First-principles data

freieslebenite AgPbSbS3 was studied in DFT-r2SCAN, where its me* (DOS) equals 0.92 m_0, its conduction-band effective DOS at 300 K equals 2.2e+19 cm^-3, its splitting between the lowest and second-lowest conduction bands equals 0.00 eV, its hole effective mass mh* equals 1.1 m_0, its valence-band density-of-states effective mass equals 1.8 m_0 and its effective density of states at the valence band edge at 300 K equals 6e+19 cm^-3.
Rb2K2CdSb2 (space group #166) was studied in r2SCAN+rVV10, where its me* (DOS) equals 0.26 m_0, its conduction-band effective DOS at 300 K equals 3.3e+18 cm^-3, its splitting between the lowest and second-lowest conduction bands equals 1.56 eV, its hole effective mass mh* equals 3.0 m_0, its valence-band density-of-states effective mass equals 8.5 m_0 and its effective density of states at the valence band edge at 300 K equals 6.3e+20 cm^-3.
Within r2SCAN+rVV10, Rb2PbPuSe4 (space group #10) is found to have a me* (DOS) of 6.1 m_0, a conduction-band effective DOS at 300 K of 3.8e+20 cm^-3, a separation between the lowest conduction band and the next one of the same spin of 0.08 eV, a hole effective mass mh* of 1.0 m_0, a valence-band density-of-states effective mass of 1.2 m_0 and an effective density of states at the valence band edge at 300 K of 3.4e+19 cm^-3.
CsFe(SeO3)(SeO4) (space group #155) was studied in r2SCAN+U, where its me* (DOS) equals 11 m_0, its conduction-band effective DOS at 300 K equals 9.1e+20 cm^-3, its separation between the lowest conduction band and the next one of the same spin equals 0.00 eV, its hole effective mass mh* equals 42 m_0, its valence-band density-of-states effective mass equals 26 m_0 and its effective density of states at the valence band edge at 300 K equals 3.3e+21 cm^-3.
Within DFT-r2SCAN, Ba2V4Te3O18 (space group #15) is found to have a me* (DOS) of 9.3 m_0, a conduction-band effective DOS at 300 K of 7.2e+20 cm^-3, a splitting between the lowest and second-lowest conduction bands of 0.00 eV, a hole effective mass mh* of 9.5 m_0, a valence-band density-of-states effective mass of 10 m_0 and an effective density of states at the valence band edge at 300 K of 8.5e+20 cm^-3.
Sr4AlMoO8 (space group #65) was studied in r2SCAN+U, where its me* (DOS) equals 2.7 m_0, its conduction-band effective DOS at 300 K equals 1.1e+20 cm^-3, its separation between the lowest conduction band and the next one of the same spin equals 0.16 eV, its valence-band density-of-states effective mass equals 18 m_0, its effective density of states at the valence band edge at 300 K equals 1.9e+21 cm^-3 and its splitting between the top valence band and the next same-spin band equals 1.18 eV.
In5Br4Cl (space group R-3m) was studied in r2SCAN+rVV10, where its me* (DOS) equals 0.30 m_0, its conduction-band effective DOS at 300 K equals 4.2e+18 cm^-3, its splitting between the lowest and second-lowest conduction bands equals 0.95 eV, its hole effective mass mh* equals 0.30 m_0, its valence-band density-of-states effective mass equals 0.65 m_0 and its effective density of states at the valence band edge at 300 K equals 1.3e+19 cm^-3.
Within DFT-r2SCAN, Ba4Mg(CN2)4F2 (space group P21/c) is found to have a me* (DOS) of 2.8 m_0, a conduction-band effective DOS at 300 K of 1.2e+20 cm^-3, a splitting between the lowest and second-lowest conduction bands of 0.01 eV, a hole effective mass mh* of 2.3 m_0, a valence-band density-of-states effective mass of 2.3 m_0 and an effective density of states at the valence band edge at 300 K of 8.6e+19 cm^-3.
(NH4)2Pd(C2O4)2·2H2O (space group #14) was studied in r2SCAN+rVV10, where its me* (DOS) equals 35 m_0, its conduction-band effective DOS at 300 K equals 5.1e+21 cm^-3, its splitting between the lowest and second-lowest conduction bands equals 0.00 eV, its hole effective mass mh* equals 13 m_0, its valence-band density-of-states effective mass equals 13 m_0 and its effective density of states at the valence band edge at 300 K equals 1.1e+21 cm^-3.
Within DFT-r2SCAN, NdMo2SbO9 (space group #15) is found to have a me* (DOS) of 3.6 m_0, a conduction-band effective DOS at 300 K of 1.7e+20 cm^-3, a splitting between the lowest and second-lowest conduction bands of 0.00 eV, a hole effective mass mh* of 12 m_0, a valence-band density-of-states effective mass of 7.2 m_0 and an effective density of states at the valence band edge at 300 K of 4.9e+20 cm^-3.
Within r2SCAN+rVV10, C4H6S3 (space group #14) is found to have a me* (DOS) of 6.1 m_0, a conduction-band effective DOS at 300 K of 3.8e+20 cm^-3, a splitting between the lowest and second-lowest conduction bands of 0.00 eV, a hole effective mass mh* of 7.9 m_0, a valence-band density-of-states effective mass of 11 m_0 and an effective density of states at the valence band edge at 300 K of 9.5e+20 cm^-3.
BaCd2As2S6 (space group #64) was studied in r2SCAN+rVV10, where its me* (DOS) equals 0.42 m_0, its conduction-band effective DOS at 300 K equals 6.7e+18 cm^-3, its splitting between the lowest and second-lowest conduction bands equals 0.16 eV, its hole effective mass mh* equals 1.3 m_0, its valence-band density-of-states effective mass equals 2.0 m_0 and its effective density of states at the valence band edge at 300 K equals 7e+19 cm^-3.
Na2FeSe2 (space group #72) was studied in DFT-r2SCAN, where its me* (DOS) equals 7.0 m_0, its conduction-band effective DOS at 300 K equals 4.6e+20 cm^-3, its separation between the lowest conduction band and the next one of the same spin equals 0.01 eV, its hole effective mass mh* equals 7.1 m_0, its valence-band density-of-states effective mass equals 12 m_0 and its effective density of states at the valence band edge at 300 K equals 1.1e+21 cm^-3.